compound & symmetry & functional & result \\
\hline
C₂O₅F₂ & P4₁2₁2 & r2SCAN+rVV10 & energy above the convex hull 286 meV/atom; E_coh 4.48 eV atom⁻¹; density ρ 2.23 g/cm3 \\
C₁₀H₈N₈Pt & C2/c & r2SCAN+rVV10 & energy above the convex hull 316 meV/atom; E_coh 5.05 eV atom⁻¹; density ρ 2.54 g/cm3; ΔE_f with SOC 0.147 eV atom⁻¹ \\